Simulation summary

r²SCAN predicts that rhombohedral KMg₂Cd₂As₃ [R-3m] has an atomic volume of 26 A^3/atom. r²SCAN gives the tetragonal Y₂PdAl₈ (001) surface [P4/mmm] (terminated by 2 Al, with Y beneath and, on the other side, Y-terminated, with Al beneath) a surface energy γ̄ (mean of top and bottom surfaces) of 1.22 J m-2 and a mean surface stress (f_xx + f_yy)/2 (tension positive) of 1.9 N/m. r²SCAN+rVV10 predicts that triclinic C₁₁H₁₂FIN₄O₃ [P1] has a theoretical smallest direct gap of 3.27 eV and a theoretical electronic band gap E_g with SOC included of 3.10 eV. r²SCAN gives hexagonal Sc₃CoAl₃Sn₂ [P-62m] a mean density of states in a window of roughly ±0.2 eV centred on E_F of 0.341 states/eV per atom. r²SCAN gives C on Al's site next to Ge on Al's site in alpha-Al2O3 [R-3c] (remark: C_Al–Ge_Al(-4) can rearrange into a lower defect; C_Al–Ge_Al(-4) has rearranged away from the named sites; the host may rearrange around C_Al–Ge_Al(-4); C_Al–Ge_Al(-4) may not be converged; C_Al–Ge_Al(-6) has rearranged away from the named sites; some electrons of C_Al–Ge_Al(-6) may be the host's own; C_Al–Ge_Al(-6) may not be converged) a (4-/6-) transition level above the valence band of 6.76 eV. r²SCAN predicts that cubic PtZnBi [F-43m] has an abs. cross section per particle volume (small sphere in water, 400–700 nm) of 13 μm²/μm³ and an abs. cross section per particle volume (small sphere in water, 700–1350 nm) of 7.7 μm²/μm³. r²SCAN+rVV10 gives SiSe₃ glass (remark: a learned potential made the glass) an ε_∞ of 5.03 and a static dielectric constant of 6.20. r²SCAN+U+rVV10 gives trigonal HgMnTc₂O₈ [P-3m1] an energy above the ground-state hull of 55 meV per atom, a mass density of 4.38 g/cc and an E_form (SOC) of -1.481 eV atom⁻¹. Boltzmann equation in the hybrid HSE06 gives rhombohedral ZnCoFe₄O₈ [R3m] (temperature: 300) (remark: without scattering by spins) an average lattice thermal conductivity at 300 K (HSE06) of 13.9 W/(m·K), a HSE06 Boltzmann-transport lattice thermal conductivity κ_l along the poorest-conducting direction at 300 K of 13.60 W/(m·K) and a κ_L anisotropy (max/min) at 300 K from the HSE06 phonon BTE of 1.07. r²SCAN predicts that orthorhombic PdPtAl [Pnma] has a shear modulus of 64.4 GPa, a tensile modulus of 175 GPa, a Poisson coefficient of 0.36, a mass density of 12.6 g/cc, a modulus of hydrostatic compression of 201 GPa and an A^U of 0.28. r²SCAN gives tetragonal ordered ZrPdAgIn₀.₅Al₀.₅ [P-4m2] a plasma frequency ω_p of 3.71 eV, an rms band velocity at the Fermi level of 5.11 ×10⁵ m/s, a figure of merit ρ_0λ of 19.0 ×10⁻¹⁶ Ω m², a smallest principal plasma frequency of 3.51 eV, a largest principal plasma frequency of 3.81 eV and a figure of merit ρλ along the optimal transport axis of 18.1 ×10⁻¹⁶ Ω m². r²SCAN+rVV10 gives monoclinic strontium triarsenide [C2/m] an electron effective mass along a of 0.16 m₀, a m_e* along b of 0.41 m₀ and an effective mass of electrons along the ab-plane normal of 1.6 m₀.